| Formula | Space group | Case | Method | Remark | Result |
|---|---|---|---|---|---|
| HfPtSi | Pnma | - | HSE06 with spin–orbit coupling | - | relaxation-time-normalized electrical conductivity of the undoped crystal at 300 K 17 ×10¹⁸ per Ω m s; relaxation-time-normalized electrical conductivity of the undoped crystal at 600 K 22 ×10¹⁸ per Ω m s; relaxation-time-normalized electrical conductivity of the undoped crystal at 900 K 28 ×10¹⁸ per Ω m s |
| Zr5FeRh2 | Pbam, orthorhombic | - | r²SCAN | - | bare plasma frequency ωpl 2.18 eV; rms Fermi velocity ⟨v_F²⟩^(1/2) 2.29 ×10⁵ m/s; ρλ 26.1 ×10⁻¹⁶ Ω m²; ħω_p,min 1.87 eV; ħω_p (max) 2.48 eV; product of bulk resistivity and mean free path (ρ0λ) along the optimal axis 21.2 ×10⁻¹⁶ Ω m² |
| Pb2ZrTiO6 (lead zirconate titanate 50/50) | Cm, monoclinic | - | r²SCAN | - | energy offset between the first and second valence bands 0.81 eV |
| Tl2TiF6 | P-3m1, trigonal | - | r²SCAN | - | electronic contribution to the dielectric constant 3.11; ionic dielectric constant 20.8; RI 1.76; double refraction 0.050; R (below Eg) 0.076; electronic polarizability 14.3 Å³ per formula unit |
| cubic yttrium sesquioxide | Ia-3, cubic | - | r2SCAN+U, at the ground state's structure | - | estimated depth of the Ce³⁺ 5d level below the conduction band edge 0.74 eV |
| BaAu2Bi2 | P4/nmm | - | r2SCAN+rVV10 | - | bare plasma frequency ωpl 4.11 eV; rms Fermi velocity ⟨v_F²⟩^(1/2) 6.78 ×10⁵ m/s; ρλ 21.7 ×10⁻¹⁶ Ω m²; ħω_p,min 2.27 eV; ħω_p (max) 4.76 eV; product of bulk resistivity and mean free path (ρ0λ) along the optimal axis 16.7 ×10⁻¹⁶ Ω m² |
| MgSc2SnO6 | R3 | - | SCAN | - | calculated bandgap 4.5 eV |
| Mg2Pd3Ag | Cmmm | - | r²SCAN | - | bulk modulus B0 118 GPa |
| Mo2Ag3Co3 | Amm2, orthorhombic | uniaxial ε_[010] = +3%, ε⊥ = 0 | GGA-PBEsol | - | electronic density of states near the Fermi level (within about 0.2 eV) 1.087 states/eV per atom; DOS spin polarization near EF -1.41 %; largest atomic spin magnetic moment 0.792 Bohr magnetons; strain energy per atom 8.955 meV atom⁻¹; σ (uniaxial, tension positive) 6.389 GPa |
| W2IrPt | P4/mmm, tetragonal | neutral B in an interstitial position, supercell size: 36 atoms, reference: pure elements | GGA-PBEsol | doubtful | formation energy E_f 0.8 eV |
| In2W2O5 | P2_1/c, monoclinic | - | r²SCAN | - | ρ_calc 8.44 g cm⁻³; formation energy ΔEcp relative to the most competing phases 27 meV atom⁻¹; cohesive energy Ec 5.60 eV/atom; electronic density of states at the Fermi level N(EF) 0.19 per eV per atom |
| La2OI3 | C2/m | - | r2SCAN+rVV10 | - | O-site Vzz -0.79 ×10²¹ V/m²; (Vxx − Vyy)/Vzz at the O site 0.10; magnitude of the O quadrupole coupling constant 0.491 MHz; highest zero-field quadrupole resonance frequency of the O nuclei 0.147 MHz |